First-principles data

EuMg2FeH8 in P-3m1 by HSE06 => theoretical bandgap 1.63 eV
C14H11NO2S in P-1 by r2SCAN+rVV10 => conduction-band effective mass 8.00 m₀
Sr2InSi2 in Cmmm by r2SCAN => shortest Si–Si bond length 2.39 Å, shortest In–Si distance 3.08 Å, shortest Sr–Si distance 3.23 Å
CuGaTe2 in P-4m2, (001) surface by r2SCAN => E_surf 0.37 J/m^2
RbSmS2 in R-3m, free carriers (electrons) by r2SCAN with spin–orbit coupling => 600 K Seebeck coefficient when doped to 1e+18 carriers per cubic centimeter -625 uV/K, 600 K Seebeck coefficient when doped to 1e+19 carriers per cubic centimeter -427 uV/K, 600 K Seebeck coefficient when doped to 1e+20 carriers per cubic centimeter -235 uV/K, 600 K Seebeck coefficient when doped to 1e+21 carriers per cubic centimeter -82 uV/K
Ca2Au3 in P4/mbm by r2SCAN => real part of the relative permittivity at 633 nm -11, imaginary part of the dielectric function at 633 nm 12
La3CuSiS7 in P63, (11-21) slab by r2SCAN => E_surf 0.77 J/m^2
Fe2Rh3Ir4 in C2/m by r2SCAN => electric field gradient V_zz at Fe -2.31 ×10²¹ V/m², η of the EFG at Fe 0.70
Ca3Ce2UAs6 in C2/m by r2SCAN+rVV10 => volume per atom 26.2 Å3/atom
Tl3YSb2Se6 in C2/m by r2SCAN+rVV10 => ΔE_f -0.79 eV per atom
Cm2Rh3Cu in R-3m by r2SCAN => DFT+SOC formation energy -0.622 eV per atom, D(E_F) with spin-orbit interaction 0.79 per eV per atom
La10Os2I15 in P-1 by r2SCAN+rVV10 => E_above_hull 0.0 meV atom⁻¹, crystal binding energy relative to isolated atoms 4.47 eV per atom, crystallographic density D_x 5.58 g/cm3, DFT+SOC formation energy -1.446 eV per atom
PdGeSeS2 in C2/m, F incorporated on the S sublattice (F_{S}), Wyck. 4i, x/a = 0.13, y/b = 0, z/c = 0.96 by r2SCAN+rVV10 with HSE06 band edges => charge-state transition level (+/0) referenced to the VBM 1.15 eV, donor ionization energy (+/0) 0.89 eV, acceptor ionization energy (0/-) 1.32 eV, charge-state transition level (0/-) under the CBM 0.73 eV
Ag4Au in C2/m by r2SCAN => unscreened intraband plasma energy 8.35 eV, minimum unscreened plasma energy over polarizations 7.98 eV, plasmonic figure of merit −ε′/ε″ at 633 nm 9.0, fraction of incident sunlight absorbed by an opaque specimen 11 %, luminous transmittance T_lum for a 10 nm thin film 60 %, width of the photon-energy range with hyperbolic dispersion 0.00 eV
YMnNiGe2 in P4/nmm by r2SCAN => crystallographic density D_x 6.78 g/cm3, E_hull (compound itself excluded from the hull) -11 meV atom⁻¹, crystal binding energy relative to isolated atoms 4.62 eV per atom, D(E_F) 0.37 per eV per atom
Cu3Te8 in R-3 by r2SCAN+rVV10 => shortest Cu–Te distance 2.63 Å, shortest Te–Te bond length 2.73 Å